Computed values

compound & symmetry & theory & remark & result \\
\hline
ZrURa2O6 & Fm-3m, No. 225 & HSE06 & - & largest absolute integrated magnetization in any U atomic sphere 1.66 Bohr magnetons \\
TcLi3H7 & P1, No. 1 & HSE06 & - & largest absolute integrated magnetization in any Tc atomic sphere 0.31 Bohr magnetons \\
Fe2Ba3O7 & I4/mmm, No. 139 & HSE06 & - & largest absolute integrated magnetization in any Fe atomic sphere 3.56 Bohr magnetons \\
Co2ZnCaF8 & Cmmm, No. 65 & HSE06 & - & largest absolute integrated magnetization in any Co atomic sphere 2.65 Bohr magnetons \\
SnHfMnO6 & P42nm, No. 102 & HSE06 & - & largest absolute integrated magnetization in any Mn atomic sphere 2.67 Bohr magnetons \\
MnLiNa2F6 & P21/c, No. 14 & HSE06 & - & largest absolute integrated magnetization in any Mn atomic sphere 3.29 Bohr magnetons \\
C10H20CuN2O4 & P1, No. 1 & HSE06 & - & largest absolute integrated magnetization in any Cu atomic sphere 0.72 Bohr magnetons \\
CeAc(BO3)2 & C2/c & HSE06 & - & largest absolute integrated magnetization in any Ce atomic sphere 0.94 Bohr magnetons \\
Co2LaCsBr8 & R-3, No. 148 & HSE06 & - & largest absolute integrated magnetization in any Co atomic sphere 2.59 Bohr magnetons \\
UHg3Te2Br6 & C2/m, No. 12 & HSE06 & - & largest absolute integrated magnetization in any U atomic sphere 1.93 Bohr magnetons \\
Cr3Ti4P6O24 & P-1, No. 2 & HSE06 & - & largest absolute integrated magnetization in any Cr atomic sphere 3.19 Bohr magnetons; largest absolute integrated magnetization in any Ti atomic sphere 0.69 Bohr magnetons \\
botallackite (tribasic copper chloride) & - & HSE06 & - & largest absolute integrated magnetization in any Cu atomic sphere 0.78 Bohr magnetons \\
V2CaK3O8 & C2/m, No. 12 & HSE06 & - & largest absolute integrated magnetization in any O atomic sphere 0.41 Bohr magnetons \\
Pa4ErO10 & I4/m, No. 87 & HSE06 & 4f moments left out & largest absolute integrated magnetization in any Pa atomic sphere 0.72 Bohr magnetons \\
Cu3Rb4Br10 & I4/mmm, No. 139 & HSE06 & - & largest absolute integrated magnetization in any Cu atomic sphere 0.38 Bohr magnetons; largest absolute integrated magnetization in any Br atomic sphere 0.11 Bohr magnetons \\
RhHgTeO6 & C2/c, No. 15 & HSE06 & - & largest absolute integrated magnetization in any Rh atomic sphere 0.53 Bohr magnetons; largest absolute integrated magnetization in any O atomic sphere 0.13 Bohr magnetons \\
CsFeSbCl6 & C2 & HSE06 & - & largest absolute integrated magnetization in any Fe atomic sphere 3.62 Bohr magnetons \\
C14H24Cu2O18 & P-1 & HSE06 & - & largest absolute integrated magnetization in any Cu atomic sphere 0.78 Bohr magnetons \\
VNb3O8 & Cm, No. 8 & HSE06 & - & largest absolute integrated magnetization in any V atomic sphere 1.98 Bohr magnetons \\
Fe4DyBaO7 & P1, No. 1 & HSE06 & 4f moments left out & largest absolute integrated magnetization in any Fe atomic sphere 3.77 Bohr magnetons; largest absolute integrated magnetization in any O atomic sphere 0.22 Bohr magnetons \\
NbCoBa4O8 & Cmmm, No. 65 & HSE06 & - & largest absolute integrated magnetization in any Co atomic sphere 3.03 Bohr magnetons; largest absolute integrated magnetization in any O atomic sphere 0.22 Bohr magnetons \\
MgMnI4 & C2/m & HSE06 & - & largest absolute integrated magnetization in any Mn atomic sphere 4.63 Bohr magnetons \\
PaRaO3 & Pnma, No. 62 & HSE06 & - & largest absolute integrated magnetization in any Pa atomic sphere 0.78 Bohr magnetons \\
K3Mn2SnCl9 & P-3m1 & HSE06 & - & largest absolute integrated magnetization in any Mn atomic sphere 4.43 Bohr magnetons \\